Simulation summary

We ran PET-MAD, harmonic (on a structure that the potential relaxed and DFT didn't) on carbon (C) in P6_3/mmc, No. 194 and found that its first phononic band gap edge ratio from a machine-learned interatomic potential (upper/lower, 1 when there is no gap) is 1, its zero-point energy from a machine-learned potential is 169.4 meV/atom, its vibrational contribution to the entropy at T = 298 K (ML potential) is 6.5 J/(mol K) and its constant-volume heat capacity CV at 298 K (MLIP, harmonic approximation) is 8.6 J/(mol K). When C (phase not stated) is measured, the standard entropy is 6 J/(mol K) (298 K, standard state of the element) and the heat capacity is 8.53 J/(mol K).
We ran a learned potential, harmonic, at constant volume, on a structure that the potential relaxed and DFT didn't on KSr3SbO6 in R-3c (element: Sb) and found that its constant-volume heat capacity CV at 298 K (MLIP, harmonic approximation) is 227 J/(mol K).